DFT results

crystal	symmetry	functional	result
ordered Rb₀.₅Cs₀.₅IS₃	Pm	HSE06 hybrid DFT	cell volume 353.9 Å³; number of atoms in the cell 10
ScNiAs	Pnma	r2SCAN meta-GGA	cell volume 181.8 Å³; number of formula units Z 4
NbV₃Te₈	R3̄m	r2SCAN+rVV10	cell volume (hexagonal axes, 36 atoms) 972.1 Å³
SiGe	R3̄m	r2SCAN meta-GGA	cell volume (hexagonal axes) 255.9 Å³; number of formula units Z 6
Pt5Se8	F-43m	r2SCAN meta-GGA	cell volume (Z = 4) 1154 Å³; volume per atom 22.19 Å³
TaTi₅C₄	P3m1	HSE06 hybrid DFT	cell volume 122.8 Å³; number of formula units Z 1; volume per atom 12.28 Å³
CaPdGa₂Si	C2	PET-OMat-S (machine-learned potential)	cell volume (10 atoms) 187.4 Å³
Al3B3N5P	Amm2	DFT-LDA	cell volume (24 atoms) 263.6 Å³; volume per atom 10.98 Å³
PbAlO(BO3)	Pnma	PBE0	cell volume 327.0 Å³; number of formula units Z 4
BaTiBi3	P63/mmc	r2SCAN meta-GGA	cell volume 320.1 Å³; number of formula units Z 2; volume per atom 32.01 Å³
Ta2WCN2	Pm	GGA-PBEsol	cell volume 63.33 Å³; number of formula units Z 1
ScGaSi₂O₇	C2	GGA-PBEsol	cell volume 238.8 Å³; number of atoms in the cell 22
ScNbO4	C2/m	MACE-MPA-0 (machine-learned potential)	cell volume (Z = 4) 341.7 Å³
Ac₂CuSnO₆	C2/m	r2SCAN meta-GGA	cell volume 274.4 Å³; number of atoms in the cell 20
TlDyTe₂	R3̄m	r2SCAN meta-GGA	cell volume (hexagonal axes) 417.4 Å³; number of formula units Z 3
TaNbN2	P-6m2	GGA-PBEsol	cell volume 41.78 Å³; number of formula units Z 1
ordered Ga₀.₅Al₀.₅As	Pm	SevenNet-l3i5+D3(BJ) (machine-learned potential)	cell volume (4 atoms) 91.86 Å³
NaInS₂	Pmc2₁	HSE06+D3	cell volume (8 atoms) 205.0 Å³
LaYbSn	I4/mmm	r2SCAN meta-GGA	cell volume (12 atoms) 387.6 Å³
AgGaSeS	Pc	r2SCAN meta-GGA	cell volume (16 atoms) 371.2 Å³
Cr₃B₂	Cmmm	r2SCAN meta-GGA	cell volume 91.40 Å³; number of atoms in the cell 10
K₃Ag₃P₂	R3̄m	r2SCAN meta-GGA	cell volume (hexagonal axes, 24 atoms) 633.5 Å³
RbAsO₃	Pm3̄m	DFT-LDA	cell volume (5 atoms) 57.48 Å³
TiRhCuGa	F4̄3m	r2SCAN meta-GGA	cell volume 220.6 Å³; number of formula units Z 4
Cd2SnMg2Se5	I4mm	r2SCAN meta-GGA	cell volume (Z = 2) 460.2 Å³
K3Lu2Cu3S6	C2/m	r2SCAN meta-GGA	cell volume (28 atoms) 622.2 Å³
Ti2NbVO8F2	Cm	r2SCAN meta-GGA	cell volume (Z = 2) 414.1 Å³
Cs₂Mg₃AcF₁₂	R3̄m	r2SCAN meta-GGA	cell volume (hexagonal axes) 868.9 Å³; number of formula units Z 3
LiCrAsCl	P3m1	GGA-PBE	cell volume (4 atoms) 72.29 Å³
BeTe	F-43m	HSE06 hybrid DFT	cell volume (Z = 4) 178.9 Å³; volume per atom 22.36 Å³
Mo₃Ru₂Ni	P6̄m2	HSE06 hybrid DFT	cell volume 83.23 Å³; number of formula units Z 1; volume per atom 13.87 Å³
NiCuTe	P4/nmm	r2SCAN meta-GGA	cell volume 95.69 Å³; number of formula units Z 2; volume per atom 15.95 Å³